Crystal; Symmetry; System; Functional; Longitudinal modulus used as AMSET input [GPa]
monoclinic Zn3TeS2; Cc; -; strained cells' stresses (r2SCAN); 108
monoclinic Te8S; C2; temperature: 600, bands: hse06, carriers: holes, doping: 19; strained cells' stresses (r2SCAN); 29